Simulation summary

## Si$_9$C in I$\bar{4}$, No. 82, neutral silicon vacancy (site 1 of 3), 30-atom cell, Si-rich
PET-MAD-S 1.6 (machine-learned potential) results
defect formation energy: 3.34 eV

## BiSb5Se3Te6 in P3m1, neutral Bi-on-Se antisite (next to 6 Sb), 45-atom cell, from the pure elements
MACE-MPA-0+D3(BJ) (machine-learned potential) results
defect formation energy: 1.24 eV

## ScInAlN$_3$ in P3m1, No. 156, neutral nitrogen vacancy (next to 3 In and 1 Sc), 48-atom cell, from the pure elements
PBEsol results
remark: doubtful: it includes the strain energy of another functional's geometry
defect formation energy: 1.94 eV

## Ga$_5$Al$_2$As$_7$ in Imm2, No. 44, neutral aluminum vacancy, 28-atom cell, from the pure elements
PET-OMat-S (machine-learned potential) results
defect formation energy: 3.39 eV

## Ti$_5$Te$_8$ in C2/m, No. 12, neutral titanium vacancy (7-fold site), 26-atom cell, Te-rich
PBEsol results
defect formation energy: 0.20 eV

## TaMoS2Se2 in Pmc21, neutral S vacancy (next to 1 Mo and 2 Ta), 24-atom cell, from the pure elements
rVV10 results
defect formation energy: 3.17 eV

## caesium hydride in P6$_3$/mmc, No. 194, neutral cesium vacancy, 36-atom cell, Cs-rich
r2SCAN results
defect formation energy: 3.00 eV

## TaNiGe in Pnma, No. 62, neutral nickel vacancy, Ni-rich
r2SCAN results
defect formation energy: 1.06 eV

## AlAsSe$_3$ in C2/m, No. 12, neutral selenium vacancy (next to 3 Al), 30-atom cell, from the pure elements
HSE06+D3(BJ) results
remark: doubtful: it includes the strain energy of another functional's geometry
defect formation energy: 2.33 eV

## Rb$_2$SrCdAs$_2$ in P$\bar{4}$m2, No. 115, neutral strontium on the rubidium site, 24-atom cell, from the pure elements
PBEsol results
defect formation energy: -0.15 eV

## In$_8$SbAs$_7$ in F$\bar{4}$3m, No. 216, neutral arsenic vacancy, site 24g at 0.5 0.25 0.25, As-rich
r²SCAN+rVV10 results
defect formation energy: 2.74 eV

## Ti$_8$ZnSb$_2$ in P$\bar{1}$, No. 2, neutral titanium vacancy (site 2 of 4), 33-atom cell, from the pure elements
r2SCAN results
defect formation energy: 1.62 eV